Computed values

Compound  Symmetry  Method  Result
ScZr2Co3 intermetallic  P4/mmm  r²SCAN  colour CIELAB (L*) 74; colour CIELAB (a*) -1; colour CIELAB (b*) -5; colour CIELAB (C*) 5
FePt intermetallic  C2/m  r²SCAN  colour CIELAB (L*) 81; colour CIELAB (a*) 3; colour CIELAB (b*) 0.00; colour CIELAB (C*) 3
CaCuSn intermetallic  Pnma  r²SCAN  colour CIELAB (L*) 77; colour CIELAB (a*) -5; colour CIELAB (b*) -2; colour CIELAB (C*) 5
Ca2Ag3Zn intermetallic  Cm  r²SCAN  colour CIELAB (L*) 89; colour CIELAB (a*) -2; colour CIELAB (b*) 2; colour CIELAB (C*) 2
CaNiRhGa2 intermetallic  I-4m2  r²SCAN  colour CIELAB (L*) 80; colour CIELAB (a*) 1; colour CIELAB (b*) 6; colour CIELAB (C*) 6
Ti3Cu4In intermetallic  P4/mmm  r²SCAN  colour CIELAB (L*) 74; colour CIELAB (a*) 2; colour CIELAB (b*) 7; colour CIELAB (C*) 8
TaMnNiPt intermetallic  Pmmm  r²SCAN  colour CIELAB (L*) 80; colour CIELAB (a*) -1; colour CIELAB (b*) -1; colour CIELAB (C*) 2
ScZr2Ga intermetallic  P4/mmm  r²SCAN  colour CIELAB (L*) 82; colour CIELAB (a*) 4; colour CIELAB (b*) 8; colour CIELAB (C*) 9
yttrium cobalt germanide (YCo3Ge2)  P6/mmm  r²SCAN  colour CIELAB (L*) 73; colour CIELAB (a*) 2; colour CIELAB (b*) 1; colour CIELAB (C*) 2
Y2CoB10  Pbam  r²SCAN  colour CIELAB (L*) 68; colour CIELAB (a*) 1; colour CIELAB (C*) 1
YNb2Ga4 intermetallic  I4/mmm  r²SCAN  colour CIELAB (L*) 74; colour CIELAB (a*) -1; colour CIELAB (b*) 0.00; colour CIELAB (C*) 1
Au2GaAl3 intermetallic  P-4m2  r²SCAN  colour CIELAB (L*) 65; colour CIELAB (a*) 28; colour CIELAB (b*) -13; colour CIELAB (C*) 31
LaMg2Cu2 intermetallic  C2/m  r²SCAN  colour CIELAB (L*) 83; colour CIELAB (a*) -2; colour CIELAB (b*) 7; colour CIELAB (C*) 7
In5Bi intermetallic  C2/m  r²SCAN  colour CIELAB (L*) 93; colour CIELAB (a*) 0.00; colour CIELAB (b*) -1; colour CIELAB (C*) 1
SrMgIn intermetallic  Pnma  r²SCAN  colour CIELAB (L*) 81; colour CIELAB (a*) 3; colour CIELAB (b*) 4; colour CIELAB (C*) 5
Ag2As2Se5  C2/m  r2SCAN+rVV10  colour CIELAB (L*) 63; colour CIELAB (a*) 4; colour CIELAB (b*) 9; colour CIELAB (C*) 10
Mg6AgSn intermetallic  P4/mmm  r²SCAN  colour CIELAB (L*) 90; colour CIELAB (a*) -1; colour CIELAB (b*) 0.00; colour CIELAB (C*) 1
calcium copper silicide (Ca2Cu3Si)  R-3m  r²SCAN  colour CIELAB (L*) 87; colour CIELAB (a*) -2; colour CIELAB (b*) 13; colour CIELAB (C*) 13
Sr2CuAu2  Immm  r²SCAN  colour CIELAB (L*) 81; colour CIELAB (a*) 0.00; colour CIELAB (b*) 12; colour CIELAB (C*) 12
lanthanum rhodium zinc silicide (La2Rh4ZnSi3)  P-4m2  r²SCAN  colour CIELAB (L*) 76; colour CIELAB (a*) 0.00; colour CIELAB (b*) 5; colour CIELAB (C*) 5
magnesium iridium boride (Mg2Ir6B)  Fm-3m  r²SCAN  colour CIELAB (L*) 84; colour CIELAB (a*) -4; colour CIELAB (b*) 10; colour CIELAB (C*) 11
3R-TiLiS2  R-3m  r²SCAN  colour CIELAB (L*) 55; colour CIELAB (a*) -3; colour CIELAB (b*) -8; colour CIELAB (C*) 9
Ba5P5I3  C2/m  r2SCAN+rVV10  colour CIELAB (L*) 53; colour CIELAB (a*) 2; colour CIELAB (b*) -6; colour CIELAB (C*) 6
BaCaZn3 intermetallic  Cmcm  r²SCAN  colour CIELAB (L*) 87; colour CIELAB (a*) -1; colour CIELAB (b*) 8; colour CIELAB (C*) 8